formula  symmetry  case  functional  remark  formation enthalpy [eV/atom]
CrWB8  P2/m  1 + 1 superlattice  r²SCAN+rVV10  doubtful: it includes the strain energy of another functional's geometry  -0.18
monoclinic manganese vanadium selenide (MnVSe4)  No. 10  -  r²SCAN+rVV10  -  -0.76
hexagonal yttrium tantalum telluride (Y2TaTe5)  No. 194  -  r²SCAN+rVV10  -  -1.05
ZnSb2O6  P42/mnm  -  RPBE  -  -1.19
monoclinic barium magnesium germanide (BaMg3Ge2)  No. 12  -  r2SCAN  -  -0.46
cubic titanium vanadium nitride (Ti3VN4)  No. 221  -  PBEsol  -  -1.73
Ti3Ni4As4  Pm  -  r²SCAN+rVV10  -  -0.77
cubic Ti-Ta-Fe-Pt compound TiTaFePt  No. 216  -  r²SCAN+rVV10  -  -0.36